First-principles data

Ba3CaO4 in Cmmm by PBEsol+D3(BJ) → unit cell volume 297.8 Å³, number of formula units Z 2
Ga2PdY in Cmcm, No. 63 by PET-MAD-S 1.6 (machine-learned potential) → unit cell volume 293.1 Å³, number of formula units Z 4
zinc-blende ZnO by PBEsol+D3(BJ) → unit cell volume (Z = 4) 93.82 Å³
VTa2AlTl2O10 in Pna21, No. 33 by r2SCAN meta-GGA → unit cell volume (64 atoms) 1007 Å³
TlZr3 in Pm-3n, No. 223 by DFT-LDA → unit cell volume 170.4 Å³, number of formula units Z 2
Ir3Hf3Ge2 in Cmcm, No. 63 by r2SCAN meta-GGA → unit cell volume (Z = 4) 559.7 Å³, volume per atom 17.49 Å³
AlRe2 in I4/mmm, No. 139 by revTPSS → unit cell volume 84.36 Å³, number of atoms in the cell 6
Li2ThGeSeS3 in Pm by HSE06 hybrid DFT → unit cell volume (Z = 1) 177.2 Å³, volume per atom 22.14 Å³